| compound | method | result |
|---|---|---|
| MoB (001) (I41/amd) covered by YGe3 (010) (Cmcm) | r2SCAN+rVV10 | shortest film–substrate distance 2.16 Å |
| La2O3 (110) (Ia-3) covered by HfTe3 (001) (P21/m) | r2SCAN+rVV10 | shortest film–substrate distance 3.49 Å; interface dipole (ID) 0.542 eV |
| SnSe2 (0001) (P-3m1) covered by Pd (100) (Fm-3m) | r2SCAN+rVV10 | shortest film–substrate distance 2.40 Å; interface dipole (ID) -0.17 eV |
| Ca2Ge (100) (Pnma) covered by Ti3AlC (100) (Pm-3m) | r2SCAN+rVV10 | shortest film–substrate distance 2.41 Å; interface dipole (ID) 2.40 eV |
| CaMg2Bi2 (0001) (P-3m1) covered by MgAg (111) (Pm-3m) | r2SCAN+rVV10 | shortest film–substrate distance 2.82 Å; interface dipole (ID) 0.541 eV |
| BAsO4 (100) (I-4) covered by HfN (100) (Fm-3m) | r2SCAN+rVV10 | shortest film–substrate distance 1.95 Å; interface dipole (ID) -4.52 eV |
| Pn-3m SiC2N4(110) on F-43m GaAs(110) | r2SCAN+rVV10 | shortest film–substrate distance 1.93 Å |
| BeSiN2 (100) (Pna21) covered by Cu (111) (Fm-3m) | r2SCAN+rVV10 | shortest film–substrate distance 2.08 Å; interface dipole (ID) 0.174 eV |
| ZnGa2S4 (100) (I-4) covered by MoP (10-10) (P-6m2) | r2SCAN+rVV10 | shortest film–substrate distance 2.07 Å; interface dipole (ID) -0.368 eV |
| I-42d SiO2(110) on R-3m GeSb2Te4(0001) | r2SCAN+rVV10 | shortest film–substrate distance 2.41 Å; interface dipole (ID) 0.90 eV |
| La2O3 (110) (Ia-3) covered by MnSb (10-10) (P63/mmc) | r2SCAN+rVV10 | shortest film–substrate distance 1.92 Å; interface dipole (ID) 2.78 eV |
| Zr5Al3C (0001) (P63/mcm) covered by Al (111) (Fm-3m), fit 2 | r2SCAN+rVV10 | shortest film–substrate distance 2.05 Å |
| La2O3 (110) (Ia-3) covered by WB (001) (I41/amd) | r2SCAN+rVV10 | shortest film–substrate distance 1.90 Å; interface dipole (ID) 2.51 eV |
| ZnSe (110) (F-43m) covered by BaNb4O6 (001) (P4/mmm) | r2SCAN+rVV10 | shortest film–substrate distance 2.76 Å; interface dipole (ID) -1.63 eV |
| HfO2 (100) (P42/nmc) covered by CuAl (11-2) (C2/m) | r2SCAN+rVV10 | shortest film–substrate distance 1.82 Å; interface dipole (ID) 1.77 eV |
| SrWO4 (001) (I41/a) covered by Nb (110) (Im-3m), fit 4 | r2SCAN+rVV10 | shortest film–substrate distance 2.20 Å; interface dipole (ID) 1.15 eV |